First-principles data

Compound & Space group & Functional & Density of states at the Fermi level [per eV per atom] \\
\hline
tungsten ruthenium boride W2Ru6B & Fm-3m, cubic & r²SCAN & 0.38 \\